Simulation summary

N2TaW (100) surface [Imm2, orthorhombic], 5.8 Å film
functional: PET-OMat-S (machine-learned potential)
surface energy γ: 2.10 J/m2

alpha-quartz O2Si (0001) surface, 9.2 Å film
functional: rigid-ion Morse (force field)
surface energy γ: 2.58 J/m2
experimental value: O2Si (quartz, P3121): mean surface energy 0.78 J/m² (powder)

BBeCsN2 (111) surface [Fmmm, orthorhombic]
functional: r2SCAN+rVV10
surface energy γ: 0.50 J/m2

antiperovskite AuORb3 (110) surface
functional: r2SCAN+rVV10
surface energy γ: 0.30 J/m2

rhombohedral Sb (0001) surface, 3.7 Å film
functional: PBEsol
surface energy γ: 0.27 J/m2

CsSe3Ta (10-11) surface [P6_3/mmc, hexagonal]
functional: PBE
remark: perhaps lowered by a distortion
surface energy γ: 0.16 J/m2

α-P2W (100) surface, 7.4 Å film
functional: PBE
surface energy γ: 1.54 J/m2

hexagonal AlO3Y (11-20) surface
functional: r2SCAN+rVV10
surface energy γ: 1.27 J/m2

La4C2F5 [Immm], (001) surface
functional: r2SCAN+rVV10
surface energy γ: 0.60 J/m2

CoSiV (010) surface [Pnma, orthorhombic], 7.0 Å film
functional: LDA
remark: doubtful: it includes the strain energy of another functional's geometry
surface energy γ: 3.52 J/m2

Ta2CS [P63/mmc], (0001) surface
functional: r2SCAN+rVV10
surface energy γ: 0.97 J/m2

Cd2SSe [R-3m], (11-20) surface, 5.9 Å film
functional: PBEsol
surface energy γ: 0.74 J/m2

SSeZr (100) surface [P2/m, monoclinic]
functional: r2SCAN+rVV10
surface energy γ: 0.41 J/m2

wurtzite OZn (10-10) surface, 8.5 Å film
functional: LDA
surface energy γ: 1.40 J/m2

LaAlGe [I41md], (101) surface
functional: PBE
surface energy γ: 1.01 J/m2

CoGeNiSi (100) surface [P2_1, monoclinic], 13.5 Å film
functional: PET-OMat-S (machine-learned potential)
surface energy γ: 1.09 J/m2

Mg4ZnO5 [I4/mmm], (110) surface, 4.2 Å film
functional: revPBE+D3(BJ)
remark: doubtful: it includes the strain energy of another functional's geometry
surface energy γ: 1.60 J/m2

Mg3Cu2Sb3 [Imm2], (010) surface, another cut
functional: r²SCAN
surface energy γ: 0.76 J/m2

O4TiW (100) surface [Imm2, orthorhombic], 6.0 Å film
functional: revPBE
remark: doubtful: it includes the strain energy of another functional's geometry
surface energy γ: 0.43 J/m2

KIr2P2 [I4/mmm], (001) surface, another cut
functional: PBE
surface energy γ: 0.47 J/m2

MgO2Zn (11-20) surface [P3m1, trigonal], 9.8 Å film
functional: optB86b-vdW
remark: doubtful: it includes the strain energy of another functional's geometry
surface energy γ: 1.40 J/m2

ThPt [Cmcm], (010) surface
functional: r2SCAN+rVV10
surface energy γ: 1.42 J/m2

GeO4Sn (010) surface [P2_1/c, monoclinic], 7.0 Å film
functional: rigid-ion Morse (force field)
surface energy γ: 2.08 J/m2

S4SeZn5 (11-20) surface [R3m, rhombohedral], 7.8 Å film
functional: Stillinger-Weber (force field)
surface energy γ: 1.13 J/m2